When AuCu3-type lanthanum tristannide is calculated with DFT-PBE, the min. optical phonon freq. at Γ (imag. as negative) is 52.14 cm⁻¹. We ran r2SCAN+rVV10 on K3GaBr4 (Pm-3m) and found that its ΔE_f is -1.60 eV atom⁻¹.